DFT results

Nb5Ge (Cmmm)
functional: PET-OMat-S (machine-learned potential)
polycrystalline shear modulus in the Voigt-Reuss-Hill approximation: 52.23 GPa
isotropic Young's modulus in the Voigt–Reuss–Hill (VRH) scheme: 141.9 GPa
VRH Poisson's ratio: 0.359
longitudinal sound speed in the polycrystalline material: 5.324 km/s
aggregate shear-wave velocity V_S: 2.499 km/s
Debye temperature from elastic constants: 320.9 K

tetragonal CaSi2
functional: PET-OMat-S (machine-learned potential)
polycrystalline shear modulus in the Voigt-Reuss-Hill approximation: 28.35 GPa
isotropic Young's modulus in the Voigt–Reuss–Hill (VRH) scheme: 73.95 GPa
elastic modulus C11: 81.11 GPa
elastic modulus C12: 41.14 GPa
elastic modulus C13: 45.99 GPa
elastic modulus C33: 170.1 GPa

Pd5Ag4 (I4/mmm)
functional: EAM (force field)
polycrystalline shear modulus in the Voigt-Reuss-Hill approximation: 39.21 GPa
isotropic Young's modulus in the Voigt–Reuss–Hill (VRH) scheme: 108.0 GPa
elastic modulus C11: 208.8 GPa
elastic modulus C12: 94.56 GPa
elastic modulus C13: 132.8 GPa
elastic modulus C33: 178.9 GPa

Cs2K2Cd4As3P (Cm)
functional: PET-MAD-S 1.6 (machine-learned potential)
polycrystalline shear modulus in the Voigt-Reuss-Hill approximation: 19.68 GPa
isotropic Young's modulus in the Voigt–Reuss–Hill (VRH) scheme: 48.43 GPa
highest Γ-point phonon frequency of the simulation cell: 267.5 cm⁻¹
CsKCd2P2–CsKCd2As2 mixing energy (P-3m1 endmembers as reference): 2.426 meV atom⁻¹
VRH Poisson's ratio: 0.230
longitudinal sound speed in the polycrystalline material: 3.510 km/s